rhombohedral ordered HgS0.6Se0.4 (space group R3m) by PBEsol+D3 -> unit cell volume (hexagonal axes) 794.0 Å³, number of atoms in the cell 30, volume per atom 26.47 Å³
cubic perovskite cesium germanium triiodide by MACE-MPA-0 (machine-learned potential) -> volume of the unit cell 218.7 Å³, number of atoms in the cell 5, volume per atom 43.75 Å³
In2NSb (space group R3m) by PET-OMAD-S (machine-learned potential) -> volume of the conventional unit cell (hexagonal axes, Z = 3) 283.9 Å³
hexagonal MgAuP (space group P63/mmc) by vdW-DF2 -> conventional cell volume (Z = 2) 122.7 Å³
cubic ZrCu4Mg (space group F-43m) by DFT-r2SCAN -> volume of the unit cell (Z = 4) 343.7 Å³, volume per atom 14.32 Å³
Sn3Pb (space group I-42d) by DFT-PBEsol -> unit cell volume 449.9 Å³, number of atoms in the cell 16
MgS (space group P63mc) by MACE-MPA-0 (machine-learned potential) -> volume of the conventional unit cell (12 atoms) 278.6 Å³
tetragonal BaLi2AgZn (space group I4mm) by DFT-HSE06 -> conventional cell volume 260.6 Å³, number of atoms in the cell 10